Computed values

We ran r2SCAN + SOC on holes in trigonal strontium magnesium tantalate (space group P-3m1) and found that its thermopower S with 1e+18 carriers/cm³ at 300 K is 722 μV K⁻¹, its thermopower S with 1e+19 carriers/cm³ at 300 K is 524 μV K⁻¹, its thermopower S with 1e+20 carriers/cm³ at 300 K is 328 μV K⁻¹ and its thermopower S with 1e+21 carriers/cm³ at 300 K is 151 μV K⁻¹.
We ran r2SCAN + SOC on electrons in orthorhombic BTO and found that its thermopower S with 1e+18 carriers/cm³ at 300 K is -508 μV K⁻¹, its thermopower S with 1e+19 carriers/cm³ at 300 K is -315 μV K⁻¹, its thermopower S with 1e+20 carriers/cm³ at 300 K is -156 μV K⁻¹ and its thermopower S with 1e+21 carriers/cm³ at 300 K is -97 μV K⁻¹.
When holes in orthorhombic cesium perchlorate (space group Pnma) is calculated with r2SCAN + SOC (remark: The holes are so heavy that they may hop rather than move in bands, which the calculation assumes), the thermopower S with 1e+18 carriers/cm³ at 300 K is 867 μV K⁻¹, the thermopower S with 1e+19 carriers/cm³ at 300 K is 668 μV K⁻¹, the thermopower S with 1e+20 carriers/cm³ at 300 K is 470 μV K⁻¹ and the thermopower S with 1e+21 carriers/cm³ at 300 K is 272 μV K⁻¹.
When holes in Mg2Pb (space group Fm-3m) is calculated with HSE06 + SOC, the thermopower S with 1e+18 carriers/cm³ at 300 K is -54 μV K⁻¹, the thermopower S with 1e+19 carriers/cm³ at 300 K is -52 μV K⁻¹, the thermopower S with 1e+20 carriers/cm³ at 300 K is -23 μV K⁻¹ and the thermopower S with 1e+21 carriers/cm³ at 300 K is 18 μV K⁻¹.
We ran HSE06 + SOC on electrons in wurtzite-stannite CZGS and found that its thermopower S with 1e+18 carriers/cm³ at 300 K is -304 μV K⁻¹, its thermopower S with 1e+19 carriers/cm³ at 300 K is -130 μV K⁻¹, its thermopower S with 1e+20 carriers/cm³ at 300 K is -55 μV K⁻¹ and its thermopower S with 1e+21 carriers/cm³ at 300 K is -42 μV K⁻¹.
We ran r2SCAN + SOC on electrons in orthorhombic Ag2HgSI2 (space group Cmc21) and found that its thermopower S with 1e+18 carriers/cm³ at 300 K is -329 μV K⁻¹, its thermopower S with 1e+19 carriers/cm³ at 300 K is -148 μV K⁻¹ and its thermopower S with 1e+20 carriers/cm³ at 300 K is -41 μV K⁻¹.
We ran hybrid DFT (HSE06) on holes in tetragonal TmBi2O4Cl (space group P4/mmm) and found that its thermopower S with 1e+18 carriers/cm³ at 300 K is 557 μV K⁻¹, its thermopower S with 1e+19 carriers/cm³ at 300 K is 360 μV K⁻¹, its thermopower S with 1e+20 carriers/cm³ at 300 K is 175 μV K⁻¹ and its thermopower S with 1e+21 carriers/cm³ at 300 K is 65 μV K⁻¹.
When electrons in tetragonal Rb3Cd2Cl7 (space group I4/mmm) is calculated with HSE06 + SOC, the thermopower S with 1e+18 carriers/cm³ at 300 K is -410 μV K⁻¹, the thermopower S with 1e+19 carriers/cm³ at 300 K is -220 μV K⁻¹ and the thermopower S with 1e+20 carriers/cm³ at 300 K is -71 μV K⁻¹.